1. Ag2SeO4 (P31m): rev-vdW-DF2 unit cell volume 154.4 Å³, number of atoms in the cell 7
2. Cl₄O₂OsRb₂ (I4/mmm, #139): r2SCAN+rVV10 cell volume V 442.4 Å³, number of atoms in the cell 18
3. Au₂K₂Se₄U (C2/m, #12): r2SCAN+rVV10 unit-cell volume (18 atoms) 467.6 Å³, volume per atom 25.98 Å³
4. Pb₃STe₂ (P-3m1, #164): DFT (PBE) cell volume (Z = 1) 193.9 Å³, volume per atom 32.32 Å³